{"compound": "Pb2PoTe", "space_group": "#166", "system": "temperature: 300, bands: hse06, carriers: holes, doping: 19", "method": "AMSET without the carriers' screening of phonons (r2SCAN's bands fitted to HSE06's, with spin-orbit coupling)", "share of polar phonons in the pure crystal's scattering of holes at 300 K [%]": 89, "rate at which polar phonons scatter holes in the pure crystal at 300 K [per ps]": 37.2, "Seebeck coefficient with 10¹⁹ holes per cm³ at 300 K by AMSET [μV/K]": 275}